| crystal | space group | method | result |
|---|---|---|---|
| GaCl3 | P-1 | vdW-DF3-opt2 | cell volume 224.8 Å³; number of atoms in the cell 8; volume per atom 28.10 Å³ |
| intermetallic HfNbMn2 | No. 123 | DFT-r2SCAN | cell volume V (Z = 1) 59.38 Å³ |